With SevenNet-l3i5 (machine-learned potential), we obtain for Mg₂O₄Sn (Pbam) a volume of the unit cell (14 atoms) of 161.4 Å³.
With N12, we obtain for CuGaHg₂STe₃ (Cm) a volume of the unit cell of 456.1 Å³ and a number of formula units Z of 2.
With PBEsol, we obtain for Mg₄O₉Ta₂ (P6₃/m) a volume of the unit cell (30 atoms) of 332.7 Å³.
Calculations on LiNbO3-type MgO₃Sn with r2SCANh yield a volume of the unit cell (hexagonal axes) of 330.3 Å³ and a number of atoms in the cell of 30.